Calculated properties

Calculations on LaRhO3 (Cmcm) (temperature: 300, mass of: La, mass: 89.0) with Boltzmann equation in PET-MAD, on a structure that the potential relaxed and DFT didn't, with La's mass set to 89 yield a direction-averaged lattice thermal conductivity κ_lat at 300 K from the phonon BTE with a machine learning potential and one element's atomic mass altered of 18.54 W/m·K, a phonon thermal conductivity κph in the best heat-conducting direction at 300 K with the mass of one atomic species altered (Boltzmann transport, machine learning interatomic potential) of 24.44 W/m·K, a smallest eigenvalue of κ_lat (MLIP, phonon BTE, T = 300 K, one element's mass altered) of 13.11 W/m·K, a ratio of maximum to minimum directional lattice thermal conductivity at 300 K from the Boltzmann transport equation with a machine learning potential and a modified atomic mass for one element of 1.86, a mean lattice thermal conductivity κl at 300 K from Boltzmann transport using an ML potential, with all elements monoisotopic and one assigned a different mass of 18.56 W/m·K and a mean relative phonon linewidth at 300 K (BTE, machine-learning potential, one element's mass changed) of 0.99 %.
Calculations on Zn2GeO4 (Fd-3m) (temperature: 300, mass of: Zn, mass: 24.3) with Boltzmann equation in PET-MAD, on a structure that the potential relaxed and DFT didn't, with Zn's mass set to 24.3 yield a direction-averaged lattice thermal conductivity κ_lat at 300 K from the phonon BTE with a machine learning potential and one element's atomic mass altered of 14.20 W/m·K, a phonon thermal conductivity κph in the best heat-conducting direction at 300 K with the mass of one atomic species altered (Boltzmann transport, machine learning interatomic potential) of 14.20 W/m·K, a smallest eigenvalue of κ_lat (MLIP, phonon BTE, T = 300 K, one element's mass altered) of 14.20 W/m·K, a ratio of maximum to minimum directional lattice thermal conductivity at 300 K from the Boltzmann transport equation with a machine learning potential and a modified atomic mass for one element of 1.00, a mean lattice thermal conductivity κl at 300 K from Boltzmann transport using an ML potential, with all elements monoisotopic and one assigned a different mass of 14.47 W/m·K and a mean relative phonon linewidth at 300 K (BTE, machine-learning potential, one element's mass changed) of 1.94 %.
With Boltzmann equation in PET-OMat, on a structure that the potential relaxed and DFT didn't, with Y's mass set to 138.9, we obtain for YFeTeO6 (P-31c) (temperature: 300, mass of: Y, mass: 138.9) a direction-averaged lattice thermal conductivity κ_lat at 300 K from the phonon BTE with a machine learning potential and one element's atomic mass altered of 7.62 W/m·K, a phonon thermal conductivity κph in the best heat-conducting direction at 300 K with the mass of one atomic species altered (Boltzmann transport, machine learning interatomic potential) of 7.81 W/m·K, a smallest eigenvalue of κ_lat (MLIP, phonon BTE, T = 300 K, one element's mass altered) of 7.24 W/m·K, a ratio of maximum to minimum directional lattice thermal conductivity at 300 K from the Boltzmann transport equation with a machine learning potential and a modified atomic mass for one element of 1.08, a mean lattice thermal conductivity κl at 300 K from Boltzmann transport using an ML potential, with all elements monoisotopic and one assigned a different mass of 7.66 W/m·K and a mean relative phonon linewidth at 300 K (BTE, machine-learning potential, one element's mass changed) of 1.29 %.